U2O2Te in I4/mmm by HSE06 -> calculated band gap 0.59 eV
1T-HfTe2 in P-3m1 by r2SCAN + spin-orbit coupling (remark: The undoped crystal's own electrons and holes change the coefficient by 10 μV/K or more up to 10²⁰ per cm³ at 300 K, up to 10²⁰ at 600 K and up to 10²¹ at 900 K, and the second set's often at heavier doping and lower temperature too. Those values, of which some even have their sign reversed, hang on the overlap, and on giving electrons and holes the same relaxation time. r2SCAN can close a real gap. HSE06 gives these bands no gap) -> undoped conductivity over relaxation time (a, 300 K) 73 ×10¹⁸ per Ω m s, undoped conductivity over relaxation time (a, 600 K) 78 ×10¹⁸ per Ω m s, undoped conductivity over relaxation time (a, 900 K) 85 ×10¹⁸ per Ω m s, undoped conductivity over relaxation time (c, 300 K) 17 ×10¹⁸ per Ω m s, undoped conductivity over relaxation time (c, 600 K) 18 ×10¹⁸ per Ω m s, undoped conductivity over relaxation time (c, 900 K) 19 ×10¹⁸ per Ω m s
Y5Sc4 in I4/mmm by r2SCAN -> interband ε2 (3 eV) 8.7, interband ε2 (5 eV) 3.9
MnPtAsO6 in C2/c, absolute temperature 300 K by r2SCAN+U -> median free path (heat carriers) 51 nm, median speed (heat carriers) 3.3 km/s, median lifetime (heat carriers) 14 ps
IrCuZn2 in P4/mmm by r2SCAN -> electrons per atom (filled shells, Ir 5d) 8.6, band centre from the Fermi level (filled shells, Ir 5d) -2.74 eV, electrons per atom (filled shells, Cu 3d) 9.8, band centre from the Fermi level (filled shells, Cu 3d) -3.30 eV, electrons per atom (filled shells, Zn 3d) 10, band centre from the Fermi level (filled shells, Zn 3d) -7.66 eV
Cd2FeI6 in C2/m by r2SCAN+U+rVV10 -> sizes of spin moments (with spin-orbit coupling, Fe) 3.66 μB
phosphorene monolayer supported on NbC(100) by r2SCAN+rVV10 with HSE06 band edges (remark: this method failed a lab check: a barrier's change between two contacts, against spectra) -> electron barrier 0.180 eV, hole barrier 1.34 eV
NbRh2 in Cmmm by r2SCAN -> elastic constant (C44) 71.5 GPa, elastic constant (C55) 144 GPa, elastic constant (C66) 160 GPa
CoB in Cmcm by r2SCAN -> states at the Fermi level per eV per atom of its element (Co 3d) 0.50, states at the Fermi level per eV per atom of its element (B 2p) 0.069
CsZnBP2O8 in P-1, absolute temperature 300 K by r2SCAN -> lattice thermal conductivity (c) 1.1 W/(m K)
SrVF6 in R-3m, AFM, alternating (10-11) planes by r2SCAN -> calculated band gap 0.85 eV
β-Si3N4 in P63/m, Ge on Si's site next to P on Si's site by PBE0 (remark: Ge_Si–P_Si(-3) has rearranged away from the named sites; some electrons of Ge_Si–P_Si(-3) may be the host's own) -> binding energy (positive if they attract) (Ge_Si(-2) + P_Si(-1) → Ge_Si–P_Si(-3)) -0.39 eV
Sr2V2O7 in Cmc2_1 by r2SCAN -> electron density of states mass 7.0 m_e, effective density of conduction states at 300 K 4.6e+20 per cm³, distance to the next conduction band 0.00 eV, hole mass 2.8 m_e, hole density of states mass 8.1 m_e, effective density of valence states at 300 K 5.8e+20 per cm³
body-centered cubic Mo(111) deposited on rhombohedral Bi4Se3(0001) by r2SCAN+rVV10 -> work of separation 2.10 J/m², shortest distance across 2.86 Å, contact potential -0.43 eV
C4H14GaN in Pnma by r2SCAN+rVV10 shifted to the HSE06 gap -> refractive index at 589 nm (along a) 1.60, refractive index at 589 nm (along b) 1.61, refractive index at 589 nm (along c) 1.59
BaBeF4 in Pnma by HSE06 -> calculated band gap 10.05 eV
Ba4ZrTi3O12 in R-3m by r2SCAN shifted to the HSE06 gap -> onset of direct absorption at 1 per μm 4.03 eV, calculated onset above band gap 0.39 eV, onset of direct absorption at 10 per μm 4.58 eV, direct absorption at 589 nm 0.00 per μm, efficiency of an ideal solar cell 0.5 μm thick by direct absorption 0.1 %
CuMn2(PO4)2 in P-1 by r2SCAN+U -> bulk over shear modulus 2.48, longitudinal sound speed 5.86 km/s, transverse sound speed 3.00 km/s, mean sound speed 3.36 km/s, Debye temperature 440 K, minimum lattice thermal conductivity 1.3 W/(m K)
Ta2WMo6 in C2/m by r2SCAN -> volume 16.1 Å³/atom
Hg3SiO2F6 in P-3m1 by r2SCAN + spin-orbit coupling -> r2SCAN gap with the coupling 2.50 eV
V2CSn MAX phase in P6_3/mmc by MS1 -> density of states within about 0.2 eV of the Fermi level 0.709 states/eV per atom
Sc3Ir4Ga in Pmmm by r2SCAN -> calculated band gap 0.00 eV
La2In3Ga in Fmmm by r2SCAN -> electrons per atom (filled shells, In 5p) 2.2, band centre from the Fermi level (filled shells, In 5p) -2.19 eV, electrons per atom (filled shells, Ga 4s) 1.0, band centre from the Fermi level (filled shells, Ga 4s) -6.68 eV, electrons per atom (filled shells, Ga 4p) 2.3, band centre from the Fermi level (filled shells, Ga 4p) -2.24 eV
NiPdGaF6 in C2/c, absolute temperature 300 K by r2SCAN+U -> frequency below which heat is carried (50%) 48 cm-1, frequency below which heat is carried (90%) 160 cm-1
PbRuF6 in P-1 by r2SCAN -> hole mass (at 19° from [011]) 1.6 m_e, hole mass (at 14° from a) 3.0 m_e, hole mass (at 9° from [01−1]) 39 m_e
KBaCrO3I in P4/nmm by r2SCAN+rVV10 -> exfoliation energy 15.6 meV/Å², exfoliation energy without the dispersion term 3 meV/Å²
Y2NiCoO6 in P2_1/c by r2SCAN+U -> effective density of valence states at 300 K 2.8e+19 per cm³, distance to the next valence band of its spin 0.00 eV, distance to the valence top of the other spin 0.48 eV
YNiCu3 in Cmcm by r2SCAN -> interband ε2 (0.5 eV) 87, interband ε2 (0.75 eV) 43, interband ε2 (1 eV) 31, interband ε2 (1.25 eV) 25, interband ε2 (1.5 eV) 20, interband ε2 (2 eV) 16
Ag2PHSe4 in P1 by HSE06 -> calculated least direct gap 2.09 eV, calculated band gap with spin-orbit coupling 1.95 eV
SiO2(100) (P4_12_12) deposited on tetragonal AlGaAs2(100) [zincblende (110)] by r2SCAN+rVV10 -> shortest distance across 1.77 Å
non-crystalline As37Te40Se23 by r2SCAN+rVV10 (remark: a learned potential made the glass) -> density 5.09 g/cm³
BaMg2O3 in Immm by AMSET without the carriers' screening of phonons (r2SCAN's bands fitted to HSE06's, with spin-orbit coupling) -> mobility of electrons at 900 K by AMSET 4 cm²/(V s), peak power factor with electrons at 900 K by AMSET 2.8 μW/(cm K²), Seebeck coefficient with 10¹⁹ electrons per cm³ at 900 K by AMSET -372 μV/K, peak figure of merit with electrons at 900 K for an assumed lattice 0.18, mobility of electrons at 900 K by AMSET along the second-best axis 3 cm²/(V s), rate at which polar phonons scatter electrons in the pure crystal at 900 K 785.1 per ps